Simulation summary

Compound	Space group	Case	Functional	Remark	Cleavage energy Ecl [J m-2]
YCI	C2/m	sheet, 2 layers	r2SCAN+rVV10	-	0.24
ScHO2	Cmc21, #36	ultrathin sheet, 1L	r2SCAN+D3(BJ)	-	0.91
Sc4SeTe5	Cm	sheet, 2 layers	rev-vdW-DF2	-	0.35
MgSnO2I2	Pmm2, #25	ultrathin sheet, 2-layer-thick film	PBE+D3(BJ)	-	0.40
ordered PtS0.4Se1.6	C2/m, #12	ultrathin sheet, 2-layer-thick film	optB88-vdW	-	0.47
Ti2Te2P	R-3m, #166	ultrathin sheet, 1L	r2SCAN+D3(BJ)	-	0.44
ordered SnS0.5Se0.5	Pmc21, #26	ultrathin sheet, 3-layer-thick film	LDA	-	0.45
SbGaSe2Te	R3m, #160	ultrathin sheet, 1L	r2SCAN+D3(BJ)	doubtful: it includes the strain energy of another functional's geometry	0.35
magnesium aluminium hydride (MgAl2H8)	P-3m1, #164	ultrathin sheet, 3-layer-thick film	PBE+D3(BJ)	-	0.39
ordered Sb2S1.5Te1.5	C2/m, #12	ultrathin sheet, 1L	PET-MAD-S 1.6+D3(BJ) (machine-learned potential)	-	0.32
ordered AlSe0.5S0.5	R3m, #160	ultrathin sheet, 2-layer-thick film	PBE+D3(BJ)	-	0.28
ordered In0.5Ga0.5S	R3m, #160	ultrathin sheet, 1L	PET-OMAD-S+D3(BJ) (machine-learned potential)	-	0.46
Mo2S3Se	Cm	sheet, 1 layer	r2SCAN+D3(BJ)	-	0.44
tetragonal bismuth(III) oxyiodide	P4/nmm, #129	ultrathin sheet, 1L	PET-MAD-S 1.6+D3(BJ) (machine-learned potential)	-	0.27
germanium disulphide (GeS2)	P42/nmc, #137	ultrathin sheet, 3-layer-thick film	r2SCAN+D3(BJ)	-	0.30
ordered Hf0.4Zr0.6S2	C2/m, #12	ultrathin sheet, 1L	r2SCAN+D3(BJ)	-	0.33
MoO3-II	P21/m	sheet, 1 layer	rev-vdW-DF2	-	0.28
InS	P63/mmc	sheet, 1 layer	PBE+D3(BJ)	-	0.29
nickel thiogallate (NiGa2S4)	P-3m1, #164	ultrathin sheet, 2-layer-thick film	rev-vdW-DF2	-	0.27
HfSSe	R3m, #160	ultrathin sheet, 4-layer-thick film	PBE+D3(BJ)	-	0.44
alpha-zirconium nitride bromide	-	ultrathin sheet, 1L	LDA	-	0.15
ZrMo2O8	P-3m1	sheet, 1 layer	r2SCAN+D3(BJ)	-	0.47
Janus SnSSe	P3m1	sheet, 1 layer	MACE-MPA-0+D3(BJ) (machine-learned potential)	-	0.36
CuSe	Pmmn	sheet, 3 layers	PBE+D3(BJ)	-	0.65